DFT results

Calculations on the Mössbauer signal from 119Sn nuclei in SnRh2Mg [P4/mmm] with r²SCAN yield an isomer shift against CaSnO3 or SnO2 (Sn) of 1.27 mm/s, a quadrupole splitting (Sn) of -0.38 mm/s, a field gradient Vzz (Sn) of 4.64 ×10²¹ V/m² and a field gradient's asymmetry (Sn) of 0.00.
With r²SCAN, we obtain for the Mössbauer signal from 119Sn nuclei in SnAl4Au3Ac2 [P-4m2] an isomer shift against CaSnO3 or SnO2 (Sn) of 1.96 mm/s, a quadrupole splitting (Sn) of 1.58 mm/s, a field gradient Vzz (Sn) of -19.1 ×10²¹ V/m² and a field gradient's asymmetry (Sn) of 0.00.
With r²SCAN, we obtain for the Mössbauer signal from 119Sn nuclei in SnMnMo2N [P4/mmm] an isomer shift against CaSnO3 or SnO2 (Sn) of 1.36 mm/s, a quadrupole splitting (Sn) of 0.45 mm/s, a field gradient Vzz (Sn) of -5.48 ×10²¹ V/m² and a field gradient's asymmetry (Sn) of 0.00.
Calculations on the Mössbauer signal from 119Sn nuclei in SnAsN [P21/c] with r²SCAN+rVV10 yield an isomer shift against CaSnO3 or SnO2 (Sn) of 2.53 mm/s, a quadrupole splitting (Sn) of 0.04 mm/s, a field gradient Vzz (Sn) of -0.50 ×10²¹ V/m² and a field gradient's asymmetry (Sn) of 0.70.
Calculations on the 119Sn Mössbauer spectrum of CaPd2Sn [Pmmn] with r²SCAN yield an isomer shift against CaSnO3 or SnO2 (Sn) of 1.64 mm/s, a quadrupole splitting (Sn) of -1.03 mm/s, a field gradient Vzz (Sn) of 11.8 ×10²¹ V/m² and a field gradient's asymmetry (Sn) of 0.53.
Calculations on the Mössbauer signal from 119Sn nuclei in SnInZnS4 [Imma] with r²SCAN yield an isomer shift against CaSnO3 or SnO2 (Sn) of 2.69 mm/s, a quadrupole splitting (Sn) of -0.06 mm/s, a field gradient Vzz (Sn) of 0.67 ×10²¹ V/m² and a field gradient's asymmetry (Sn) of 0.05.
With r²SCAN, we obtain for the Mössbauer signal from 119Sn nuclei in Sn3AgLa5 [P63/mcm] an isomer shift against CaSnO3 or SnO2 (Sn) of 1.89 mm/s, a quadrupole splitting (Sn) of -0.48 mm/s, a field gradient Vzz (Sn) of 5.48 ×10²¹ V/m² and a field gradient's asymmetry (Sn) of 0.57.
Calculations on the 119Sn Mössbauer spectrum of Ce2SnAt2 [R-3m] with r²SCAN+rVV10 yield an isomer shift against CaSnO3 or SnO2 (Sn) of 1.94 mm/s, a quadrupole splitting (Sn) of 0.02 mm/s, a field gradient Vzz (Sn) of -0.25 ×10²¹ V/m² and a field gradient's asymmetry (Sn) of 0.71.
Calculations on the Mössbauer signal from 119Sn nuclei in Sn2GaY8 [C2/m] with r²SCAN yield an isomer shift against CaSnO3 or SnO2 (Sn) of 1.71 mm/s, a quadrupole splitting (Sn) of -0.66 mm/s, a field gradient Vzz (Sn) of 7.80 ×10²¹ V/m² and a field gradient's asymmetry (Sn) of 0.40.
Calculations on the Mössbauer signal from 119Sn nuclei in SnNpTlBr6 [P-31c] with r²SCAN yield an isomer shift against CaSnO3 or SnO2 (Sn) of 4.24 mm/s, a quadrupole splitting (Sn) of -0.01 mm/s, a field gradient Vzz (Sn) of 0.121 ×10²¹ V/m² and a field gradient's asymmetry (Sn) of 0.00.
Calculations on the 119Sn Mössbauer spectrum of Ag3SnF7 [Cm] with r²SCAN yield an isomer shift against CaSnO3 or SnO2 (Sn) of -0.28 mm/s, a quadrupole splitting (Sn) of -0.25 mm/s, a field gradient Vzz (Sn) of 2.86 ×10²¹ V/m² and a field gradient's asymmetry (Sn) of 0.45.
With r²SCAN, we obtain for the Mössbauer signal from 119Sn nuclei in SnAuNa [Pnma] an isomer shift against CaSnO3 or SnO2 (Sn) of 2.11 mm/s, a quadrupole splitting (Sn) of 0.79 mm/s, a field gradient Vzz (Sn) of -8.83 ×10²¹ V/m² and a field gradient's asymmetry (Sn) of 0.71.
Calculations on the 119Sn Mössbauer spectrum of BaRhSn2 [Cmcm] with r²SCAN yield an isomer shift against CaSnO3 or SnO2 (Sn) of 1.95 mm/s, a quadrupole splitting (Sn) of -0.74 mm/s, a field gradient Vzz (Sn) of 8.69 ×10²¹ V/m² and a field gradient's asymmetry (Sn) of 0.43.
With r²SCAN+rVV10, we obtain for the Mössbauer signal from 119Sn nuclei in SnHg2Br2 [R-3m] an isomer shift against CaSnO3 or SnO2 (Sn) of 4.23 mm/s, a quadrupole splitting (Sn) of -0.13 mm/s, a field gradient Vzz (Sn) of 1.59 ×10²¹ V/m² and a field gradient's asymmetry (Sn) of 0.00.
With r²SCAN, we obtain for the 119Sn Mössbauer spectrum of Mg4Ag5Sn [P4/mmm] an isomer shift against CaSnO3 or SnO2 (Sn) of 2.55 mm/s, a quadrupole splitting (Sn) of 0.52 mm/s, a field gradient Vzz (Sn) of -6.23 ×10²¹ V/m² and a field gradient's asymmetry (Sn) of 0.00.
Calculations on the Mössbauer signal from 119Sn nuclei in SnSr2TeSe5 [Cmc21] with r²SCAN+rVV10 yield an isomer shift against CaSnO3 or SnO2 (Sn) of 2.21 mm/s, a quadrupole splitting (Sn) of 0.71 mm/s, a field gradient Vzz (Sn) of -7.84 ×10²¹ V/m² and a field gradient's asymmetry (Sn) of 0.76.